Compound; Symmetry; Case; Method; Remark; Result
magnesium manganese telluride (MgMnTe2); P-4m2, #115; -; r2SCAN+rVV10; -; energy separation to the next valence band of the same spin 0.00 eV
Mg4GeSe5; I4/m, #87; -; PBEsol; -; electron effective mass 0.34 m₀
lanthanum magnesium palladium phosphide (LaMgPd5P2); P4/mmm, #123; -; r2SCAN; -; "plasma energy ħω_p 3.47 eV; Fermi velocity v_F (rms) 5.96 ×10⁵ m/s; ρλ 25.5 ×10⁻¹⁶ Ω m²; lowest free-carrier plasma energy 2.87 eV; maximum Drude plasma frequency 3.74 eV; ρλ along the most favorable axis 22.6 ×10⁻¹⁶ Ω m²"
PHS2; Pna21, #33; -; r2SCAN+rVV10; -; electron effective mass 1.60 m₀
B7NAs6; I-4m2, #119; -; PET-OMat-S (machine-learned potential); without LO-TO splitting; maximum zone-center phonon frequency (no LO-TO splitting) 785 cm^-1
half-Heusler MgNiBi; -; -; PBEsol with spin–orbit coupling; -; "Drude plasma energy 5.0 eV; Fermi-surface rms of the electron group velocity 0.63 ×10⁶ m/s; ω_log 14 meV; Allen–Dynes root-mean-square phonon frequency ω_2 17 meV; λ⟨(ħω)²⟩ 76 meV²; energy below which phonons contribute 50% of the EPC constant λ 17 meV"
tantalum oxide (TaO2); Pbca, #61; -; r2SCAN; -; cohesive energy including spin-orbit coupling 7.23 eV/atom
NaBaBS3; C2/m, #12; (111) face; r2SCAN+rVV10; -; surface formation energy 0.52 J/m²